Simulation summary

beta-Y2Si2O7 (space group C2/m) / mBEEF / unit cell volume (22 atoms) 287.8 Å³
MoVN2 (space group P4/mmm) / DFT-PBE / unit cell volume 38.40 Å³ / number of formula units Z 1
Fe3Co3Ge2 (space group Pn-3m) / DFT-r2SCAN / unit cell volume 183.4 Å³ / number of atoms in the cell 16 / volume per atom 11.46 Å³
cubic GaZr2Hf (space group Fm-3m) / PET-OMat-S (machine-learned potential) / unit cell volume 328.9 Å³ / number of atoms in the cell 16
tetragonal SnCuBa (space group P4/nmm) / DFT-PBE / unit cell volume (Z = 2) 176.3 Å³
tetragonal VBa2O4 (space group I4/mmm) / DFT-r2SCAN / unit cell volume 212.0 Å³ / number of formula units Z 2 / volume per atom 15.14 Å³
monoclinic Sn7Pd4Sr3 (space group C2/m) / DFT-r2SCAN / unit cell volume 673.4 Å³ / number of formula units Z 2
tetragonal GaInTe5 (space group I-4) / PET-MAD-S 1.6 (machine-learned potential) / unit cell volume (14 atoms) 479.5 Å³ / volume per atom 34.25 Å³
Heusler AlVMn2 (space group Fm-3m) / DFT-r2SCAN / unit cell volume (16 atoms) 221.9 Å³
monoclinic HgKTe (space group C2/m) / DFT-r2SCAN / unit cell volume (Z = 4) 431.8 Å³
Ti3Zr3VBi2 (space group P-62m) / DFT-r2SCAN / unit cell volume 187.8 Å³ / number of formula units Z 1
zinc-blende AlP (space group F-43m) / GFN1-xTB (tight binding) / unit cell volume 172.0 Å³ / number of formula units Z 4 / volume per atom 21.50 Å³